DFT results

[PET-OMat-S+D3(BJ) (machine-learned potential)] HfTiNiSi2 (space group I-4m2): G_H = 44.89 GPa, Hill-averaged Young's modulus = 123.3 GPa, C11 = 190.8 GPa, C12 = 158.0 GPa, C13 = 124.4 GPa, C33 = 261.8 GPa
[PET-OMat-S (machine-learned potential)] PrNiSi (space group No. 129): G_H = 33.33 GPa, Hill-averaged Young's modulus = 85.66 GPa, C11 = 137.8 GPa, C12 = 25.00 GPa, C13 = 52.63 GPa, C33 = 74.39 GPa
[r²SCAN] Zr3Pt4As4 (space group No. 121), at the lattice parameters of Zr3Pt4Sb4: G_H = 33.31 GPa, Hill-averaged Young's modulus = 86.10 GPa, C11 = 100.7 GPa, C12 = 55.29 GPa, C13 = 52.04 GPa
[MACE-MPA-0 (machine-learned potential)] K2Li3Br5 (space group No. 12): G_H = 8.29 GPa, Hill-averaged Young's modulus = 21.00 GPa, Hill-averaged Poisson ratio = 0.266, polycrystalline longitudinal elastic wave velocity v_l = 3.003 km/s, isotropic aggregate V_S = 1.695 km/s, Debye temperature from elastic constants = 183.4 K
[PET-MAD-S 1.6 (machine-learned potential)] Ba2Zn7Al (space group No. 115): G_H = 19.73 GPa, Hill-averaged Young's modulus = 51.42 GPa, C11 = 86.06 GPa, C12 = 10.73 GPa, C13 = 37.53 GPa, C33 = 49.63 GPa
[SevenNet-l3i5 (machine-learned potential)] LiNaPb2Cl6 (space group No. 146): G_H = 7.57 GPa, Hill-averaged Young's modulus = 19.99 GPa, C11 = 30.16 GPa, C12 = 17.31 GPa, C13 = 12.56 GPa, C33 = 24.69 GPa
[SevenNet-0+D3(BJ) (machine-learned potential)] NaLi3O4 (space group No. 2), P-1 ordered phase, 56% dissimilar pairs: G_H = 21.37 GPa, Hill-averaged Young's modulus = 56.70 GPa, maximum phonon frequency at Γ (simulation cell) = 943.1 1/cm, Hill-averaged Poisson ratio = 0.327, polycrystalline longitudinal elastic wave velocity v_l = 6.130 km/s, isotropic aggregate V_S = 3.111 km/s
[PET-OMat-S (machine-learned potential)] Li3VO4 (space group No. 139), at the lattice parameters of Li3NbO4: G_H = 65.59 GPa, Hill-averaged Young's modulus = 148.7 GPa, C11 = 148.4 GPa, C12 = 59.71 GPa, C13 = 37.32 GPa, C33 = 80.03 GPa
[PET-OMAD-S (machine-learned potential)] BaW2O6 (space group No. 162): G_H = 22.29 GPa, Hill-averaged Young's modulus = 61.29 GPa, C11 = 158.0 GPa, C12 = 94.69 GPa, C13 = 65.37 GPa, C33 = 70.35 GPa
[PET-OMAD-S (machine-learned potential)] HgGa4As4S (space group No. 160): G_H = 32.54 GPa, Hill-averaged Young's modulus = 83.10 GPa, C11 = 109.7 GPa, C12 = 38.60 GPa, C13 = 33.79 GPa, C33 = 127.7 GPa
[EAM (force field)] TaPtCu2 (space group No. 59): G_H = 48.22 GPa, Hill-averaged Young's modulus = 133.5 GPa, Hill-averaged Poisson ratio = 0.384, polycrystalline longitudinal elastic wave velocity v_l = 4.069 km/s, isotropic aggregate V_S = 1.765 km/s, Debye temperature from elastic constants = 249.3 K
[PET-OMat-S (machine-learned potential)] BaSrRu2Rh4In8 (space group No. 10): G_H = 35.25 GPa, Hill-averaged Young's modulus = 89.69 GPa, Hill-averaged Poisson ratio = 0.272, polycrystalline longitudinal elastic wave velocity v_l = 3.725 km/s, isotropic aggregate V_S = 2.084 km/s, Debye temperature from elastic constants = 244.7 K